Crystal, Space group, Case, Method, Remark, Result, experiment
GeAt2, R-3m, -, r²SCAN+rVV10, -, theoretical least direct gap 1.48 eV; theoretical band gap with spin-orbit coupling 0.88 eV; theoretical least direct gap with spin-orbit coupling 0.88 eV, -
SrAg2Al, R3m, on the lattice of SrAg2Zn, r²SCAN, -, mean distance to the nearest neighbour 2.805 Å; mean distance from the Al site to its 10 nearest neighbours 2.987 Å, -
La3Os2O10, C2/m, -, r²SCAN, without LO-TO splitting, highest zone-center phonon frequency 759 cm-1, -
Fe4TiSc, No. 216, "(110)-oriented surface, terminated by half a layer of Fe over ScTiFe2", r²SCAN, -, mean surface energy 2.44 J/m²; mean tensile surface stress averaged over directions 1.2 N/m, -
Hf2NaK3Se6, No. 12, -, r²SCAN+rVV10, -, energy above hull 0.0 meV/atom; cohesive energy 4.37 eV/atom; density 5.08 g/cm³; formation energy with spin-orbit coupling -1.577 eV/atom, -
non-crystalline Ge49In14Se37, -, -, r²SCAN, a learned potential made the glass, static dielectric constant 23.838, -
La2Ni3RuSn4, P-4m2, 119Sn Mössbauer spectrum, r²SCAN, -, mean isomer shift against CaSnO3 or SnO2 1.69 mm/s, -
Ni7AgCuSn3, Imm2, -, MACE-MPA-0 (machine-learned potential), without LO-TO splitting, highest zone-center phonon frequency 225 cm-1, -
FePS, P21/c, -, mTASK, -, theoretical band gap 0.77 eV, "band gap = 0.25 eV (arsenopyrite type, ceramic, thermal gap, from data above 500 K, resistivity versus temperature)"
Co2Sc3Ge3, No. 63, "(010)-oriented surface, terminated by 2 Sc over 2 Ge", r²SCAN, -, surface energy 1.15 J/m2, -
CoGaNbS4, Pm, -, r²SCAN+rVV10, -, largest atomic moment 2.10 μB; magnetisation 0.00 T; lead of parallel spins over the best other order -132 meV per magnetic atom, -
CuHoCaSe2S, No. 63, -, r²SCAN shifted to the HSE06 gap, 4f levels left out, theoretical onset above band gap 0.76 eV; onset of direct absorption at 10 per μm 3.55 eV; direct absorption at 589 nm 0.00 per μm; efficiency of an ideal solar cell 0.5 μm thick by direct absorption 8.8 %, -